DFT results

MgSb₄Se₇ [C2/m, no. 12] | HSE06 with spin–orbit coupling | Seebeck coefficient S of the undoped material at 300 K -330 μV K⁻¹ | Seebeck coefficient S of the undoped material at 600 K -246 μV K⁻¹ | Seebeck coefficient S of the undoped material at 900 K -188 μV K⁻¹